tetragonal ordered Cs₀.₅Li₀.₅Si (I-42d) was studied in r²SCAN, where its unit cell volume (32 atoms) equals 1048 Å³.

Within PBEsol+D3(BJ), ZnSiPAs (Cc) is found to have a unit cell volume of 311.1 Å³ and a number of atoms in the cell of 16.